compound & symmetry & functional & heat of formation [eV atom⁻¹] \\
\hline
orthorhombic thallous tetrafluoroborate (TlBF4) & Pnma, #62 & r2SCAN meta-GGA & -2.83 \\